Computed values

tetragonal ordered MgTe0.5S0.5 in I-42d, No. 122 by r2SCAN+rVV10 → centroid of the Mg-projected phonon DOS 242 cm^-1, centroid of the Te-projected phonon DOS 97 cm^-1, centroid of the S-projected phonon DOS 230 cm^-1
Y3C4 in P4/mnc by r²SCAN → centroid of the Y-projected phonon DOS 166 cm^-1, centroid of the C-projected phonon DOS 550 cm^-1
monoclinic bismuth titanate (Bi4Ti3O12) in Cc, No. 9 by r²SCAN → centroid of the Bi-projected phonon DOS 95 cm^-1, centroid of the Ti-projected phonon DOS 321 cm^-1, centroid of the O-projected phonon DOS 389 cm^-1
triclinic IrP2O7 in P-1, No. 2 by r²SCAN → centroid of the Ir-projected phonon DOS 200 cm^-1, centroid of the P-projected phonon DOS 627 cm^-1, centroid of the O-projected phonon DOS 538 cm^-1